formula & space group & case & measured & theory & remark & result \\
\hline
(NH$_{4}$)$_{2}$Fe$_{3}$(P$_{2}$O$_{7}$)$_{2}$·2H$_{2}$O & P2$_{1}$/c & - & - & HSE06 & - & calculated minimum direct band gap 4.01 eV \\
LuSe$_{4}$Ta & P2/c & [001], [010] shear strain component = +3.6% & - & HSE06 & - & calculated energy gap 1.2 eV \\
CrGeMnV & F-43m & - & - & LDA & - & near-Fermi-level density of states (DOS, window half-width ≈ 0.2 eV) 1.045 states/eV per atom; ⟨v$_{F}$⟩ 2.295 10⁵ m/s; spin polarisation of the electronic states near the Fermi level -4.56 %; maximum spin magnetic moment on a single atom 0.406 Bohr magnetons \\
monoclinic CuAl(001)/rhombohedral copper gallium oxide (01-12) stack & - & - & - & r2SCAN+rVV10 & this method failed a lab check: work of separation & work of separation W$_{sep}$ 1.37 J/m² \\
Fr$_{3}$O$_{9}$Sb$_{5}$ & P31m & - & - & r2SCAN+rVV10 & - & volume 26 A^3/atom \\
crystalline Ti3WN4 on amorphous Al2O3 & - & - & - & r2SCAN & a learned potential made the glass; this method failed its lab check & Φ$_{m}$,eff 3.446 eV \\
Ga$_{3}$La$_{2}$Pt$_{4}$Zr & P-4m2 & - & - & r2SCAN & - & imaginary part of the interband dielectric function at 3 eV 9.9; imaginary part of the interband dielectric function at 5 eV 9.3 \\
CuLaPd$_{4}$ & Cmmm & - & - & r2SCAN & - & imaginary part of the interband dielectric function at 0.5 eV 25; imaginary part of the interband dielectric function at 0.75 eV 25; imaginary part of the interband dielectric function at 1 eV 25; imaginary part of the interband dielectric function at 1.25 eV 30; imaginary part of the interband dielectric function at 1.5 eV 28; imaginary part of the interband dielectric function at 2 eV 24 \\
AlAsSeSi & P3m1 & temperature: 600 K & - & r2SCAN+rVV10 & - & a-axis κ$_{ph}$ within one 100 nm crystallite 11 W/(m·K); intragranular κ$_{lat}$ along the b axis (grain size 100 nm) 11 W/(m·K); κ$_{L}$ along c in a single 100 nm grain 0.60 W/(m·K) \\
BaCaPtSi$_{3}$ & Fmmm & - & - & r2SCAN & - & imaginary part of the interband dielectric function at 3 eV 13; imaginary part of the interband dielectric function at 5 eV 5.7 \\
O$_{5}$TiW & C2/m & - & - & HSE06 & - & calculated minimum direct band gap 3.70 eV; calculated SOC-corrected band gap 3.06 eV \\
In$_{0.46}$Sn$_{0.29}$Si$_{0.25}$O$_{1.77}$ glass & - & - & - & r2SCAN with HSE06's shift & a learned potential made the glass & n (λ = 633 nm) 1.943 \\
Cu2CdSiSe3S & Cm & N on Se's site, site 4b at 0.13 0.22 0.75 & - & r2SCAN with HSE06 band edges & further charges may be stable & zero-phonon line (ZPL) for electron capture at q = 0 1.24 eV; Franck–Condon relaxation energy on electron trapping by the 0 charge state 0.12 eV; PL peak position for radiative electron capture by the 0 charge state 1.12 eV; photoluminescence linewidth at 300 K for recombination of a conduction-band electron with the defect in charge state 0 0.19 eV \\
CSY$_{4}$ & P2/m & - & - & r2SCAN & - & Fermi-level density of states 0.40 per eV per atom \\
MnPt$_{5}$Sn & P4/mmm & - & - & r2SCAN & - & net magnetic moment μ 0.6 μB/atom \\
B$_{5}$Os$_{3}$Sr$_{2}$ & C2 & - & - & r2SCAN & - & ⟨ε$_{2}$^inter⟩ (800–2500 nm) 15 \\
Gd$_{2}$HfO$_{5}$ & C2/c & - & - & r2SCAN & - & first moment of the normalized gadolinium partial phonon density of states 139 cm^-1; first moment of the normalized hafnium partial phonon density of states 157 cm^-1; first moment of the normalized oxygen partial phonon density of states 401 cm^-1 \\
cubic indium phosphide (100)/orthorhombic Sr$_{3}$Sn$_{2}$O$_{7}$(100) stack & - & - & - & r2SCAN+rVV10 & - & work of separation W$_{sep}$ 1.00 J/m²; shortest nearest-neighbour distance across the interface 2.16 Å; interfacial dipole energy 2.11 eV \\
alpha-Ga$_{2}$O$_{3}$ & R-3c & ε$_{biax}$ = +2.4% in the (10-10) plane & unstrained Ga2O3 (α, corundum, R-3c): band gap = 5.1 eV & HSE06 & - & calculated energy gap 4.2 eV \\
ZnS2 & Pa-3 & - & - & revTPSS & - & calculated minimum direct band gap 1.79 eV \\
Pt$_{7}$Sn & Fm-3m & Zn-on-Sn substitution, substitution level 1/4 & - & r2SCAN & - & near-Fermi-level density of states (DOS, window half-width ≈ 0.4 eV) 0.964 states/eV per atom \\
CLa$_{3}$P & Cmcm & - & - & PET-OMAD-S (machine-learned potential) & without LO-TO splitting & highest phonon wavenumber at q = 0 (without LO–TO splitting) 358 cm^-1 \\
CsHoTe$_{2}$ & R-3m & - & - & r2SCAN+rVV10 & - & enthalpy of formation -1.7 eV per atom \\
Cu$_{2}$PtY$_{8}$ & C2/m & - & - & r2SCAN & - & C$_{46}$ 4.0 GPa \\
Ag$_{2}$AuIn & P4/mmm & at the lattice parameters of Ni$_{2}$AuIn & - & rSCAN & - & near-Fermi-level density of states (DOS, window half-width ≈ 0.2 eV) 0.232 states/eV per atom; ⟨v$_{F}$⟩ 13.70 10⁵ m/s \\
Cu$_{2}$Mg$_{2}$Sc$_{3}$ & Cmmm & - & - & r2SCAN & - & imaginary part of the interband dielectric function at 0.5 eV 75; imaginary part of the interband dielectric function at 0.75 eV 54; imaginary part of the interband dielectric function at 1 eV 33; imaginary part of the interband dielectric function at 1.25 eV 25; imaginary part of the interband dielectric function at 1.5 eV 18; imaginary part of the interband dielectric function at 2 eV 14 \\
CGaLi & F-43m & - & - & WC & without LO-TO splitting & highest phonon wavenumber at q = 0 (without LO–TO splitting) 534 cm^-1 \\
CuPdV$_{2}$ & P4/mmm & [001], [110] shear strain component = +4.5% & - & LDA & - & near-Fermi-level density of states (DOS, window half-width ≈ 0.2 eV) 1.011 states/eV per atom; ⟨v$_{F}$⟩ 3.072 10⁵ m/s \\
Bi$_{2}$Cl$_{2}$SeTe & P3m1 & - & - & r2SCAN shifted to the HSE06 gap+SOC & - & calculated absorption onset energy minus bandgap 0.05 eV; lowest photon energy with direct absorption coefficient α$_{dir}$ ≥ 10 μm⁻¹ 1.78 eV; optical absorption coefficient for vertical transitions at a wavelength of 589 nm 14 per μm; η$_{max}$ of an ideal 0.5 μm thick solar cell (direct transitions only) 22.6 % \\
C$_{2}$La$_{4}$N$_{5}$ & C2/m & - & - & r2SCAN & metallic, and in good metals electrons carry most of the heat & bulk-to-shear modulus ratio 1.99; longitudinal sound velocity 5.94 km/s; S-wave velocity V$_{S}$ 3.26 km/s; average acoustic velocity 3.63 km/s; Debye characteristic temperature 443 K; minimal lattice thermal conductivity (k$_{min}$) 1.2 W/(m·K) \\
perovskite CaCsF$_{3}$ & - & - & - & r2SCAN & - & vibrational contribution to the free energy at 50 K 35 meV atom⁻¹; vibrational contribution to the free energy at 100 K 31 meV atom⁻¹; vibrational contribution to the free energy at 200 K 12 meV atom⁻¹; vibrational contribution to the free energy at 298 K -17 meV atom⁻¹; vibrational contribution to the free energy at 600 K -149 meV atom⁻¹; vibrational contribution to the free energy at 1000 K -383 meV atom⁻¹ \\
InO$_{2}$V & C2/m & - & - & r2SCAN+U & - & rigidity modulus 65.2 GPa; Young's modulus (Y) 169 GPa; Poisson's ratio 0.30; D$_{calc}$ 6.32 g/cm3; bulk modulus 135 GPa; Ranganathan–Ostoja-Starzewski anisotropy index 1.1 \\